Calculated properties

melt-quenched amorphous Ga2O3, Al incorporated on the Ga site by HSE06 hybrid DFT (remark: this method missed its lab check; a learned potential made the glass; only 3 of 6 sites gave a value) -> σ of the vertical level E − EV over sites, q = +1 → 0 0.40 eV
amorphous La2Si2O7, C on Si's site by HSE06 hybrid DFT (remark: this method missed its lab check; a learned potential made the glass; only 2 of 6 sites gave a value) -> σ of the vertical level E − EV over sites, q = +1 → 0 0.45 eV
melt-quenched amorphous Nb2O5, Si incorporated on the Nb site by HSE06 hybrid DFT (remark: this method missed its lab check; a learned potential made the glass) -> σ of the vertical level E − EV over sites, q = 0 → -1 0.36 eV
melt-quenched amorphous LaAlO3, holes trapped by the film itself by HSE06 hybrid DFT (remark: this method missed its lab check; a learned potential made the glass) -> σ of the vertical level E − EV over sites, q = +1 → 0 0.22 eV
melt-quenched amorphous SiN1.333, interstitial Co by HSE06 hybrid DFT (remark: this method missed its lab check in oxides; a learned potential made the glass) -> σ of the vertical level E − EV over sites, q = +2 → +1 0.44 eV, σ of the vertical level E − EV over sites, q = +1 → +2 0.24 eV
melt-quenched amorphous HfO2, electrons trapped by the film itself by HSE06 hybrid DFT (remark: this method missed its lab check; a learned potential made the glass; often inside a band) -> σ of the vertical level E − EV over sites, q = -1 → -2 0.11 eV
melt-quenched amorphous WO3, Sb incorporated on the W site by HSE06 hybrid DFT (remark: this method missed its lab check; a learned potential made the glass) -> σ of the vertical level E − EV over sites, q = 0 → -1 0.34 eV, σ of the vertical level E − EV over sites, q = -2 → -1 0.61 eV, σ of the vertical level E − EV over sites, q = -3 → -2 0.46 eV
melt-quenched amorphous ZrO2, Gd incorporated on the Zr site by HSE06 hybrid DFT (remark: this method missed its lab check; a learned potential made the glass) -> σ of the vertical level E − EV over sites, q = 0 → -1 0.23 eV
melt-quenched amorphous SrTiO3, interstitial C by HSE06 hybrid DFT (remark: this method missed its lab check; a learned potential made the glass; often inside a band) -> σ of the vertical level E − EV over sites, q = +3 → +4 1.39 eV, σ of the vertical level E − EV over sites, q = +2 → +3 0.40 eV
melt-quenched amorphous Zr2Al2O7, Ta incorporated on the Zr site by HSE06 hybrid DFT (remark: this method missed its lab check; a learned potential made the glass; only 3 of 6 sites gave a value) -> σ of the vertical level E − EV over sites, q = +1 → 0 0.39 eV
melt-quenched amorphous Al2HfO5, interstitial B by HSE06 hybrid DFT (remark: this method missed its lab check; a learned potential made the glass) -> σ of the vertical level E − EV over sites, q = +2 → +3 0.15 eV, σ of the vertical level E − EV over sites, q = +2 → +1 0.23 eV, σ of the vertical level E − EV over sites, q = +1 → +2 0.60 eV
melt-quenched amorphous HfSiO4, Co incorporated on the Si site by HSE06 hybrid DFT (remark: this method missed its lab check; a learned potential made the glass) -> σ of the vertical level E − EV over sites, q = +1 → 0 0.61 eV, σ of the vertical level E − EV over sites, q = 0 → -1 0.36 eV, σ of the vertical level E − EV over sites, q = -1 → 0 0.39 eV, σ of the vertical level E − EV over sites, q = -1 → -2 0.64 eV, σ of the vertical level E − EV over sites, q = -2 → -1 0.45 eV, σ of the vertical level E − EV over sites, q = -3 → -2 0.36 eV